Simulation summary

We ran PBE+D3(BJ) on Pb₃Ca (space group #221) (using the LaPb₃ cell parameters) and found that its min. optical phonon freq. at Γ (imag. as negative) is 40.47 cm⁻¹.
We ran DFT (r2SCAN) on rhodium monotelluride (space group #194) and found that its net magnetic moment μ is 0.00 μ_B/atom.
When Lu₂AsPO₈ (space group #119) is calculated with DFT-PBEsol, the formation energy per atom is -2.84 eV per atom.
We ran DFT-PBE on BiCs (space group #91) and found that its net magnetic moment μ is 0.00 μ_B/atom.